Computed values

Within r2SCAN, cubic Rb3RhH6 in Fm-3m is found to have a scattering efficiency S of the strongest band at Raman shifts from 1800 to 2800 cm⁻¹ of 115.9 10⁻⁹ per cm and steradian.